HSE06 hybrid DFT predicts that monoclinic Na<sub>3</sub>Ba<sub>4</sub>AgTe<sub>3</sub>SeF<sub>4</sub> in Cm has a calculated band gap including spin-orbit coupling of 2.85 eV.

r2SCAN+U predicts that Ra2Fe2O5 in P4/mmm has an energy offset ΔE to the next same-spin valence band of 0.00 eV.